DFT results

Q: What does HSE06 give for Cs3Sb2I9 (P-3m1)?
A: The volume of the conventional unit cell is 679.4 Å³ and the number of atoms in the cell is 14.

Q: What does MACE-MPA-0 (machine-learned potential) give for FeMn (Pm-3m)?
A: The unit cell volume is 22.19 Å³ and the number of atoms in the cell is 2.

Q: What does PBE give for ThAuSi (P-6m2, hexagonal)?
A: The conventional cell volume (Z = 1) is 67.02 Å³.

Q: What does MACE-MPA-0 (machine-learned potential) give for InGaAl2N4 (C2/m, monoclinic)?
A: The unit cell volume is 159.7 Å³, the number of atoms in the cell is 16 and the volume per atom is 9.983 Å³.

Task: estimate the r²SCAN+SOC result for B6N3SbP2 (P31m, trigonal).
Answer: volume of the unit cell (12 atoms) 116.9 Å³

Q: What does SevenNet-0 (machine-learned potential) give for Y2InGaO6 (P-6m2, hexagonal)?
A: The unit cell volume is 137.4 Å³, the number of atoms in the cell is 10 and the volume per atom is 13.74 Å³.

Q: What does r²SCAN+D3(BJ) give for V2Se (P4/nmm, tetragonal)?
A: The cell volume V (Z = 2) is 92.87 Å³.

Q: What does HSE06 give for CuGaTeS (Cc, monoclinic)?
A: The unit cell volume (Z = 4) is 366.0 Å³.